Computed values

| Compound | Space group | Functional | Incompressibility [GPa] |
|---|---|---|---|
| orthorhombic Sc<sub>5</sub>Zr<sub>5</sub>As<sub>6</sub> | Amm2 | r2SCAN | 114 |